Mg4Cs8SbAs3I4 (space group #1) by LDA → cell volume (Z = 1) 813.8 Å³, volume per atom 40.69 Å³
InMgAgBr6 (space group #146) by optB86b-vdW → cell volume (hexagonal axes, Z = 3) 757.1 Å³, volume per atom 28.04 Å³
NbTa6 (space group #12) by GGA-PBEsol → cell volume (14 atoms) 247.0 Å³
PbFe3O13P3 (space group #11) by r2SCAN+U → cell volume (Z = 2) 498.8 Å³
GdLiO2 (space group #62) by SevenNet-0 (machine-learned potential) → cell volume 211.6 Å³, number of atoms in the cell 16
Ru2BaAsP (space group #107) by rSCAN → cell volume (Z = 2) 207.7 Å³
Ga2In2SbAs3 (space group #6) by GGA-PBEsol → cell volume 214.3 Å³, number of formula units Z 1
CoZrGe (space group #129) by r2SCAN+rVV10 → cell volume (Z = 2) 92.74 Å³
HfCuSi (space group Pnma) by r²SCAN → cell volume 179.8 Å³, number of atoms in the cell 12, volume per atom 14.98 Å³
B3AlN2Sb2 (space group P3m1) by GGA-PBE → cell volume 110.1 Å³, number of atoms in the cell 8
Ga3InP3As (space group #8) by LDA → cell volume 347.8 Å³, number of formula units Z 2
Ag (silver) (space group #166) by SCC-DFTB (tight binding) → cell volume (hexagonal axes) 173.6 Å³, number of atoms in the cell 9, volume per atom 19.29 Å³
TaTiRu3Co3 (space group P4mm) by r²SCAN → cell volume (8 atoms) 103.0 Å³
CaC6 (space group #221) by r²SCAN → cell volume (Z = 1) 63.27 Å³, volume per atom 9.039 Å³
InPdF5 (space group #194) by r²SCAN → cell volume (Z = 2) 165.2 Å³, volume per atom 11.80 Å³
Mg2GeO4 (magnesium orthogermanate) (space group #74) by rigid-ion Morse (force field) → cell volume 590.8 Å³, number of formula units Z 8, volume per atom 10.55 Å³
ScAsS (space group #129) by PET-OMat-S (machine-learned potential) → cell volume 110.1 Å³, number of formula units Z 2
TaNi8 (space group I4/mmm) by r²SCAN → cell volume 200.9 Å³, number of formula units Z 2
Al3PSb2 (space group I-4m2) by GGA-PBEsol → cell volume 312.9 Å³, number of formula units Z 2
La5Te7 (space group #12) by r2SCAN+rVV10 → cell volume (24 atoms) 876.5 Å³, volume per atom 36.52 Å³
KNaNi2O4 (space group C2/m) by r2SCAN+U → cell volume 172.5 Å³, number of atoms in the cell 16, volume per atom 10.78 Å³
NbTiSi4 (space group #38) by GGA-PBEsol → cell volume (12 atoms) 171.2 Å³
Ni3Ca2As (space group #166) by TM → cell volume (hexagonal axes) 280.2 Å³, number of formula units Z 3
Al2Zn2Ti2Hf (space group #12) by HSE → cell volume 462.0 Å³, number of atoms in the cell 28